Calculated properties

## monoclinic NiRuGe2 (space group P21/m)
r2SCAN meta-GGA results
conventional cell volume (Z = 2): 109.6 Å³

## trigonal LaPr4Ga (space group P-3m1)
DFT (PBEsol) results
unit cell volume: 191.9 Å³
number of formula units Z: 1

## rhombohedral Ag3In2Sn3 (space group R-3m)
r2SCAN meta-GGA results
unit cell volume (hexagonal axes, Z = 3): 555.6 Å³
volume per atom: 23.15 Å³

## monoclinic ordered Cd0.5Zn0.5Te (space group Cm)
SevenNet-0 (machine-learned potential) results
cell volume V: 524.2 Å³
number of atoms in the cell: 16

## Ba16OTe15 (space group R3m)
r2SCAN+rVV10 results
volume of the unit cell (hexagonal axes, 96 atoms): 4101 Å³

## orthorhombic Ti2Cr (space group Cmcm)
r2SCAN meta-GGA results
volume of the conventional unit cell (Z = 4): 180.7 Å³

## Sr2RhAgN (space group P4/mmm)
r2SCAN meta-GGA results
unit cell volume: 111.1 Å³
number of formula units Z: 1

## cubic BaWO3 (space group Pm-3m)
DFT (PBEsol) results
volume of the unit cell (Z = 1): 65.14 Å³
volume per atom: 13.03 Å³

## monoclinic NbPO5 (space group C2/c)
LAK results
unit-cell volume (28 atoms): 354.0 Å³

## trigonal GeAs4Te7 (space group P-3m1)
rev-vdW-DF2 results
unit cell volume: 334.6 Å³
number of atoms in the cell: 12

## rhombohedral ordered Hg0.75Zn0.25F (space group R-3)
r2SCAN+rVV10 results
unit cell volume (hexagonal axes): 1001 Å³
number of atoms in the cell: 48

## CuIn3 (space group Immm)
DFT (PBEsol) results
volume of the unit cell: 174.8 Å³
number of atoms in the cell: 8
volume per atom: 21.85 Å³